Formula	Symmetry	Method	Remark	Result
NbPt2Zn	I4/mmm	DFT (r2SCAN)	the magnetic order is undecided	total magnetic moment 0.74 μB per formula unit
monoclinic H4MnSOCl2	C2, #5	SCAN	another spin order may be lower	total magnetic moment 5.00 μB/formula unit
rhombohedral Ag4Zn4Pt3O12	R3m, #160	hybrid DFT (HSE06)	-	magnetic moment 0.00 μB per formula unit
tetragonal NaLuF4	I4_1/amd, #141	DFT (r2SCAN)	-	magnetic moment 0.00 μB/formula unit